Simulation summary

r²SCAN gives LaCo3 (R-3m) a magnetic moment of 3.85 μB/formula unit. r²SCAN gives Zr₈N₇ (#225) a net magnetic moment of 0.00 μB/formula unit. BLYP gives L12 Co₃Cr (#221) a magnetic moment per formula unit of 0.00 μB. r2SCAN+rVV10 predicts that Hg₁₀GdLiSe₄S₈ (#7) (remark: the magnetic order is undecided) has a magnetic moment per formula unit of 7.00 μB. PBEsol gives Ti7Ni3Pt6N3 (Pm-3m) a magnetic moment of 0.00 μB per formula unit. PBEsol gives Ru₃FeSc₄ (#229) (remark: another spin order may be lower) a magnetic moment of 1.73 μB/formula unit. r2SCAN+D4 predicts that AuSiAs (#160) has a total magnetic moment of 0.00 μB per formula unit. HSE06 gives SnFeCaSrO₆ (#216) a magnetic moment of 4.0 μB per formula unit.